Simulation summary

tetragonal Tl2MnF6 (space group #131) by r2SCAN+U => formation enthalpy -2.32 eV/atom
UFe2B2 (space group I4/mmm) by r2SCAN => formation enthalpy -0.22 eV/atom
K2UGeO6 (space group P42/m) by r2SCAN+rVV10 => formation enthalpy -2.60 eV/atom
Cs3RbPb4 (space group Cmcm) by r2SCAN => formation enthalpy -0.35 eV/atom